Calculated properties

compound  space group  theory  result
BeScSiO5H  P2_1/c  r²SCAN+rVV10  unit-cell volume 349.6 Å³; number of atoms in the cell 36
LAMOX  Cmc2_1  r²SCAN+U  unit cell volume 744.1 Å³; number of atoms in the cell 52; volume per atom 14.31 Å³
HfIrGe (hafnium iridium germanide)  Pnma  r²SCAN  volume of the conventional unit cell 197.2 Å³; number of formula units Z 4
GaAlPSb  P3m1  PBE+D3  unit-cell volume (4 atoms) 99.96 Å³; volume per atom 24.99 Å³
Hf8MnPd3  P4/mmm  r²SCAN  unit-cell volume (12 atoms) 233.3 Å³; volume per atom 19.44 Å³
Fe-Pt-Pd compound Fe2PtPd  P4/mmm  GGA-PBE  cell volume V (Z = 1) 55.66 Å³
K3La2PaS6 (potassium lanthanum protactinium sulfide)  C2/m  r²SCAN+rVV10  unit cell volume (Z = 2) 665.3 Å³
ScHf2TaCo4Sb4  P-42m  r²SCAN  cell volume V 216.1 Å³; number of atoms in the cell 12